DFT results

* amorphous Al₂₅Si₁₂.₅O₆₂.₅ (at.%), substitutional Hf on the Al site, mean of the individual site values: HSE06 (remark: this method missed its lab check; a learned potential made the glass; HSE06 spreads holes too much in silica) vertical transition level (0 → +1) relative to the valence band maximum 3.23 eV, 0 → +1 charge transition level below the conduction band bottom, atoms fixed in the relaxed structure of charge state 0 2.51 eV, vertical transition level (-1 → 0) relative to the valence band maximum 2.29 eV, -1 → 0 charge transition level below the conduction band bottom, atoms fixed in the relaxed structure of charge state -1 3.45 eV